Task: estimate the r²SCAN result for AcTcPO (P4/nmm, no. 129).
Answer: transport spin polarization -14 %